Calculated properties

DFT-PBEsol gives Rb₃Cu₅Se₅ [C222₁] (wavelength: 2480, thickness: 10) a red–green coordinate a* of 0.00, a CIELAB yellow-blue coordinate b* of -18, a chroma in the L*a*b* color space of 18, a flat-surface solar absorptance of 66 %, a light transmittance τ_v of a layer of thickness 10 nm under daylight illumination of 95 % and an energy width of the hyperbolic regime of 1.15 eV.